Simulation summary

SrGaGeH [P3m1, #156] was studied in DFT (LDA), where its volume equals 18 Å³ per atom. Within DFT-r2SCAN, W3Re [Pm-3n, #223] is found to have a volume of 16 Å³ per atom.